First-principles data

| crystal | space group | system | theory | remark | result |
|---|---|---|---|---|---|
| crystalline Zr3TaC4 on amorphous Al2O3 | - | - | r2SCAN with HSE06 band edges | a learned potential made the glass; doubtful | φ_Bp 4.285 eV |
| rock-salt InTe | - | - | r2SCAN+rVV10 | - | scattering efficiency of the strongest Raman line 0 ×10⁻⁹ per cm per sr; total Raman scattering efficiency 0 ×10⁻⁹ per cm per sr |
| Gd₃Si₅ on a Si(001) substrate, with segregated Ge | - | - | r2SCAN with HSE06 band edges | this method failed its lab check; 4f levels left out | φ_Bn 0.31 eV; φ_Bp 0.81 eV |
| monoclinic InV₃O₉ | C2/c | - | DFT (r2SCAN) | - | E above hull 2 meV atom⁻¹; cohesive energy of the solid 5.61 eV atom⁻¹; crystal density 3.14 g/cc |
| tetragonal Y₂NbIr₄Ge₃ | P-4m2 | - | DFT (r2SCAN) | - | atomic volume 18.1 Å^3/atom |
| amorphous HfO2 | - | interstitial Ti, mean over sites | hybrid DFT (HSE06) | this method missed its lab check; a learned potential made the glass | vertical level position in the gap measured from E_V, charge change +4 to +3 4.07 eV; vertical CTL (+4 → +3) depth from the CBM 1.59 eV; vertical level position in the gap measured from E_V, charge change +3 to +4 1.51 eV; vertical CTL (+3 → +4) depth from the CBM 4.15 eV; vertical level position in the gap measured from E_V, charge change +3 to +2 4.89 eV; vertical CTL (+3 → +2) depth from the CBM 0.81 eV |
| orthorhombic C₅H₇BrO₂ | P2₁2₁2₁ | - | r2SCAN+rVV10 | - | E above hull 239 meV atom⁻¹; cohesive energy of the solid 4.44 eV atom⁻¹; crystal density 2.04 g/cc |
| orthorhombic YMgInTe₃ | Cmcm | - | r2SCAN+rVV10 | - | mean Bader basin volume V_Bader of Y 16.6 Å³; mean Bader basin volume V_Bader of Mg 6.9 Å³; mean Bader basin volume V_Bader of In 30.5 Å³; mean Bader basin volume V_Bader of Te 46.6 Å³ |